DFT results

| Compound | Symmetry | System | Functional | Remark | Defect formation energy without geometry optimisation [eV] | net magnetic moment change Δμ [Bohr magnetons] |
|---|---|---|---|---|---|---|
| Ca6AgAu2 | Immm | V(Ag)× defect, site 2a at 0 0 0, Ag-rich | r2SCAN | - | 0.82 | 0.0 |
| LaNiSi | I4_1md | V(Si)× defect, Si-rich | r2SCAN | - | 2.76 | 0.0 |
| Ag2CdSiSe4 | I-42m | V(Se)× defect, Se-rich | r²SCAN+rVV10 | - | 3.45 | 0.0 |
| InAlP2 | I-42d | V(Al)× defect, Al-rich | r2SCAN | ends as P on Al's site beside a vacancy of P | 5.50 | 1 |